Simulation summary

[r2SCAN+rVV10 with HSE06 band edges] MgCdTeSe [R3m, no. 160], vacancy on the Mg sublattice, at the defect's most favorable μ limit (remark: further charges may be stable): formation energy (charge +2, Fermi level at VBM) = 2.06 eV, formation energy (charge -1, Fermi level at VBM) = 2.06 eV, formation energy (charge -2, Fermi level at VBM) = 2.63 eV
[r2SCAN with HSE06 band edges] MgZn2O3 [Imm2, no. 44], O self-interstitial, at the defect's most favorable μ limit (remark: further charges may be stable): formation energy (charge 0, Fermi level at VBM) = 3.06 eV, formation energy (charge -1, Fermi level at VBM) = 5.79 eV, formation energy (charge -2, Fermi level at VBM) = 9.15 eV